At the PBE+D3(BJ) level, Ge1 S1 Se1 [P3m1] shows a cell volume (Z = 1) of 62.35 Å³.
At the PBE+D3(BJ) level, O3 Sc1 Y1 [P3m1] shows a unit cell volume of 61.47 Å³ and a number of atoms in the cell of 5.
According to r2SCAN, Au2 O6 Sr3 [Pmmm] has a volume of the unit cell of 173.8 Å³ and a number of formula units Z of 1.
At the r2SCAN level, Li2Fe2Ru2O9 [Pbcn] shows a volume of the unit cell (Z = 4) of 595.2 Å³ and a volume per atom of 9.920 Å³.
At the MACE-MPA-0 (machine-learned potential) level, Au2Ga [P63/mmc] shows a unit-cell volume (Z = 2) of 106.3 Å³ and a volume per atom of 17.72 Å³.
According to r2SCAN, Ge1 Mg2 Sc1 [P4/mmm] has a unit cell volume (Z = 1) of 77.44 Å³.
According to r2SCAN+rVV10, Bi1 La1 O1 S1 Se1 [P4/nmm] has a cell volume of 238.0 Å³ and a number of atoms in the cell of 10.
According to PBE, Be5 F6 O7 P2 [C2] has a volume of the conventional unit cell of 1132 Å³ and a number of atoms in the cell of 40.
At the PET-MAD-S 1.6 (machine-learned potential) level, La1 P1 Se1 Sr1 [R3m] shows a volume of the unit cell (hexagonal axes) of 353.3 Å³ and a number of atoms in the cell of 12.
According to LAK, Pb5CdTe6 [C2/m] has a volume of the conventional unit cell (Z = 2) of 871.4 Å³.
According to r2SCAN, Ge2 Mn2 Pm1 [I4/mmm] has a unit cell volume of 187.8 Å³ and a number of atoms in the cell of 10.
At the r2SCAN level, MnFe2Al2 [Cmmm] shows a cell volume V of 261.8 Å³ and a number of atoms in the cell of 20.
According to SevenNet-0 (machine-learned potential), Ba3TaNbCrO9 [P3m1] has a unit cell volume (Z = 1) of 214.9 Å³.
According to PBEsol, Ca1 O4 W1 [I4<sub>1</sub>/a] has a cell volume (24 atoms) of 307.0 Å³.
At the r2SCAN level, H6 Na1 Pt1 Rb1 [P312] shows a unit-cell volume of 140.2 Å³, a number of atoms in the cell of 9 and a volume per atom of 15.58 Å³.
According to PBEsol, Al1 Ga4 In1 N6 [Cm] has a unit-cell volume of 284.2 Å³ and a number of formula units Z of 2.
At the r2SCAN+rVV10 level, Cs2PdTe2 [Immm] shows a volume of the conventional unit cell of 377.7 Å³ and a number of formula units Z of 2.
According to r2SCAN+rVV10, As1 Cs1 In1 Sb3 [P1] has a volume of the conventional unit cell (6 atoms) of 227.2 Å³.
According to PBEsol, Mo3Si4 [I4/mmm] has a unit cell volume (14 atoms) of 189.9 Å³.
According to PBEsol, Ga4 Nb1 Pd4 Zr3 [Cm] has a unit cell volume of 390.3 Å³, a number of formula units Z of 2 and a volume per atom of 16.26 Å³.
At the r2SCAN level, C4 Si1 Ti6 [Cmcm] shows a volume of the conventional unit cell of 518.3 Å³, a number of atoms in the cell of 44 and a volume per atom of 11.78 Å³.
According to r2SCAN, Co1 Cu1 Ti4 [P4/mmm] has a unit-cell volume (Z = 1) of 89.12 Å³ and a volume per atom of 14.85 Å³.
At the PET-OMAD-S (machine-learned potential) level, Ag2 Mo3 [C2/m] shows a conventional cell volume of 156.5 Å³ and a number of atoms in the cell of 10.
According to PET-MAD-S 1.6 (machine-learned potential), Ge1 Se1 Sn4 Te4 [R3m] has a conventional cell volume (hexagonal axes) of 930.7 Å³, a number of formula units Z of 3 and a volume per atom of 31.02 Å³.